According to the study of a defect in HSE06 (with r2SCAN's lattice and size correction), the V_O defect in LiCaCd3InO6 (C2, No. 5) has an E_C − E_D (HSE06) of 0.17 eV and a distance of the deepest anion-vacancy transition level from the closest band edge in HSE06 of 0.24 eV.
At the a hydrogen-like model (on r2SCAN's band mass) level, the Zr_Ga defect in monoclinic gallia (remark: a hydrogen-like estimate) shows an E_C − E_D (HSE06) of 0.03 eV and a deepest defect level from the nearest band edge (HSE06) of 0.03 eV.
At the the study of a defect in HSE06 (with r2SCAN's lattice and size correction) level, interstitial H in Be2TeSe (R3m) shows an E_C − E_D (HSE06) of 2.01 eV, an E_A − E_VBM of the defect (HSE06) of 0.53 eV, a deepest defect level from the nearest band edge (HSE06) of 0.53 eV and a formation energy of interstitial H⁺ at the valence band maximum (HSE06, relative to H2 gas) of 1.70 eV.